crystal & symmetry & case & theory & work function [eV] \\
\hline
AlBiSe2(01-12) slab & R-3m, No. 166 & - & r²SCAN+rVV10 & 4.73 \\
ordered Ga0.75Al0.25(010) slab & Cmmm, No. 65 & top layer 2 Ga, then GaAl & r²SCAN & 4.39 \\
L10 PdAg & P4/mmm & (100) surface & r²SCAN & 4.71 \\
YbPdBi & F-43m & (100) surface, ending in half a plane of Pd over YbBi & r²SCAN+rVV10 & 4.15 \\
Co2Ga4Mn(102) slab & P4/mmm, No. 123 & - & r²SCAN & 4.55 \\
Mg5Pt4Au & P4/mmm & (101) surface, ending in MgPt over MgPt and MgAu & r²SCAN & 3.72 \\
In3PAs2 & P-3m1 & (10-10) surface, 10.2 Å film & PBEsol & 4.57 \\
NaCl-type ScSe(100) slab & - & top layer ScSe, then ScSe & r²SCAN & 3.11 \\
Au2Y5(11-1) slab & C2/c, No. 15 & - & r²SCAN & 3.01 \\
Al3Ni2Y(11-20) slab & P6/mmm, No. 191 & top layer Y3Ni2Al, then 2 Al & r²SCAN & 3.42 \\
Hf3ZrBN3 & Pm-3m & (210) surface, ending in HfB (out of Hf2BN) over HfZrN2 & r²SCAN & 3.78 \\
AuPb2Sr2(10-1) slab & C2/m, No. 12 & - & r²SCAN & 3.14 \\
AlBaCu2(11-20) slab & R-3m, No. 166 & 12.8 Å film & HSE12 & 2.91 \\
N3Sc2Ti(01-12) slab & P-3m1, No. 164 & - & r²SCAN & 2.47 \\
Al9Co2Sr(110) slab & I4_1/amd, No. 141 & no spin & r²SCAN & 3.75 \\
GeNiZr(010) slab & Pnma, No. 62 & 7.7 Å film & r²SCAN & 4.26 \\